Compound; Symmetry; Method; Unit cell volume (hexagonal axes, 12 atoms) [Å³]
rhombohedral Cd2NF; R-3m; WC; 171.6